Computed values

## CsSnSe₃ (P1̄), conduction electrons
HSE06+SOC results
thermoelectric power at 300 K and a carrier density of 1e+18 cm⁻³: -458 uV/K
thermoelectric power at 300 K and a carrier density of 1e+19 cm⁻³: -264 uV/K
thermoelectric power at 300 K and a carrier density of 1e+20 cm⁻³: -105 uV/K
thermoelectric power at 300 K and a carrier density of 1e+21 cm⁻³: -33 uV/K

## AgHg₂InS₄ (I4̄2m)
r2SCAN+rVV10 results
rms displacement of Ag along c at 298 K: 0.194 angstrom
rms thermal displacement of Ag atoms normal to the c axis at 298 K: 0.201 angstrom
rms displacement of Hg along c at 298 K: 0.205 angstrom
rms thermal displacement of Hg atoms normal to the c axis at 298 K: 0.193 angstrom
rms displacement of In along c at 298 K: 0.123 angstrom
rms thermal displacement of In atoms normal to the c axis at 298 K: 0.133 angstrom